| crystal | space group | case | measured | theory | result |
|---|---|---|---|---|---|
| rhombohedral gadolinium iron borate | R32 | - | - | r2SCAN+U | nearest-neighbour bond length d(B–O) 1.37 Å; nearest-neighbour bond length d(Fe–O) 1.98 Å; nearest-neighbour bond length d(Gd–O) 2.37 Å |
| Pb2(SeO4)F2 | C2/c | electrons | - | HSE06 + spin-orbit coupling | Seebeck coefficient S at T = 600 K and doping concentration 1e+18 cm⁻³ -723 uV/K; Seebeck coefficient S at T = 600 K and doping concentration 1e+19 cm⁻³ -525 uV/K; Seebeck coefficient S at T = 600 K and doping concentration 1e+20 cm⁻³ -328 uV/K; Seebeck coefficient S at T = 600 K and doping concentration 1e+21 cm⁻³ -142 uV/K |
| orthorhombic CsTaS₃ | Pnma | - | - | r2SCAN+rVV10 | conduction-band effective mass along a 0.79 m_0; b-axis electron effective mass 1.0 m_0; conduction-band effective mass along c 16 m_0 |
| tetragonal PdPt₄InGe | P4/mmm | - | - | DFT (r2SCAN) | N(EF) including spin-orbit coupling 0.37 per eV per atom |
| rhombohedral CsRbAuCl (112̄0) surface | R3m | 7.2 Å film | - | DFT (r2SCAN) | surface energy σ 0.22 J m-2 |
| orthorhombic V₂Te₂O₉ | Fdd2 | - | - | hybrid DFT (HSE06) | electronic contribution to the dielectric constant 4.58; index of refraction 2.14; birefringence 0.042; reflectivity below the band gap 0.132; αel 22.5 Å³ per formula unit |
| tetragonal manganese thiogallate | I4̄ | - | - | DFT (r2SCAN) | max. phonon frequency 381 cm-1; zone-center wavenumber νLO of the highest longitudinal mode 381 cm-1; mean phonon frequency 223 cm-1; Debye characteristic temperature from the first moment of the phonon spectrum 428 K; largest phonon DOS gap 31 cm-1; phonon zero-point energy EZP 41.5 meV per atom |
| tetragonal UIrGa₅ | P4/mmm | - | - | DFT (r2SCAN) | interband ε2 at 3 eV 17; interband ε2 at 5 eV 12 |
| triclinic Ga₂Al₅P₄As₃ | P1 | neutral interstitial H atom (Hᵢ), 28-atom cell | - | DFT (PBEsol) | calculated maximum bandgap in the neighbourhood of the Fermi energy 1.194 eV; calculated occupied-unoccupied gap 0.000 eV |
| orthorhombic ErNiGa (001) surface | Pnma | top layer Er, then Ni | - | DFT (r2SCAN) | mean in-plane tensile surface stress 1.9 N/m |
| orthorhombic HfCo₆Ga₆ | Immm | - | - | DFT (r2SCAN) | elastic shear modulus 85.5 GPa; E 216 GPa; Poisson's coefficient ν 0.27; density 9.15 g/cm^3; bulk modulus 154 GPa; AU 0.25 |
| tetragonal lanthanum cobalt oxyphosphide | P4/nmm | - | - | DFT (r2SCAN) | volume per atom 16.4 Å³/atom |
| orthorhombic Y₅Mn₂Te₂ | Cmcm | - | - | r2SCAN+rVV10 | N(EF) including spin-orbit coupling 0.51 per eV per atom |
| tetragonal NbFePd₁₄ | P4/mmm | - | - | DFT (r2SCAN) | Nb 4d PDOS at EF (states/eV/Nb atom) 0.75; Fe 3d PDOS at EF (states/eV/Fe atom) 0.68; Pd 4d PDOS at EF (states/eV/Pd atom) 0.74 |
| rhombohedral RhIrPdPt | R3m | - | - | DFT (r2SCAN) | ρλ along the worst axis 9.43 ×10⁻¹⁶ Ω m² |
| Ag3Au4Ga | Immm | - | - | DFT (r2SCAN) | Ag 4d PDOS at EF (states/eV/Ag atom) 0.045; Au 5d PDOS at EF (states/eV/Au atom) 0.085; Ga 4s PDOS at EF (states/eV/Ga atom) 0.10; Ga 4p PDOS at EF (states/eV/Ga atom) 0.46 |
| cubic CoRuGaAl | F4̄3m | - | - | DFT (r2SCAN) | elastic constant C11 312 GPa; elastic constant C12 123 GPa; elastic constant C44 126 GPa |
| tetragonal TaV₂ | I4/mmm | on the lattice of ZrV2 | unstrained TaV2 (C-15, Fd-3m): band gap 0 eV (a metal, no gap) | hybrid DFT (HSE06) | calculated bandgap 0.00 eV |
| P42/nmc ZrO2(001) on I4/mmm Ba2HfS4(001) | - | - | - | r2SCAN+rVV10 with HSE06 band edges | hole barrier from ZrO₂ into Ba₂HfS₄ -2.29 eV; electron barrier from Ba₂HfS₄ into ZrO₂ 1.78 eV |
| tetragonal Sc₂RuAg₂ | I4/mmm | - | - | DFT (r2SCAN) | Ru quadrupolar coupling constant CQ (absolute value) 18.3 MHz; highest Ru NQR frequency 5.49 MHz; principal component of the electric field gradient at the silver site -4.46 ×10²¹ V/m²; electric field gradient asymmetry η at the silver nucleus 0.00 |
| triclinic tin(IV) pyrophosphate | P1̄ | at 600 K | - | DFT (r2SCAN) | lattice thermal conductivity along the a axis 2.1 W/(m K); lattice thermal conductivity along [010] 1.9 W/(m K); κ_lat (c axis) 1.8 W/(m K) |
| trigonal ZnSnWO₆ | P3̄1c | - | - | r2SCAN shifted to the HSE06 gap | long-wavelength limit of the optical refractive index n∞ 2.22; electronic contribution to the dielectric constant 4.94; index of refraction n for 589 nm light 2.30; long-wavelength refractive-index anisotropy 0.039; birefringence at a wavelength of 589 nm 0.035; Abbe no. 20 |
| CeMnO(AsO4) | C2/c | - | - | r2SCAN+U shifted to the HSE06 gap | index of refraction for 589 nm light polarized perpendicular to the bc-plane 1.67; RI at 589 nm (along c) 1.78; index of refraction for b-polarized light (589 nm) 1.78 |
| rhombohedral HgMnF₆ | R3̄ | - | - | r2SCAN+U | valence band edge splitting ΔEv between spin channels 0.08 eV; opposite-spin conduction band edge above the CBM 0.57 eV |